Crystal & Space group & Theory & Result \\
\hline
Cs3AgO & P63/mmc & r2SCAN+rVV10 & heat of formation -0.70 eV atom⁻¹ \\
Cs2SBr4 & P4/mmm & r2SCAN+rVV10 & heat of formation -1.14 eV atom⁻¹ \\
CsTaO3 & Pm-3m & r2SCAN & ε∞ 5.70; frequency of the lowest-lying optic mode at the zone centre -277 cm-1; highest zone-centre vibrational frequency including the LO shift 613 cm-1 \\
La2SnS4 & I-42d & HSE06 with spin-orbit coupling & calculated VBM–CBM gap 2.19 eV \\